Simulation summary

formula, space group, case, method, short-wavelength limit of anomalous group-velocity dispersion in a waveguide [nm]
scheelite SrWO4, I41/a, gap: G0W0, "MPB, on r2SCAN with the gap of G₀W₀@r2SCAN", 560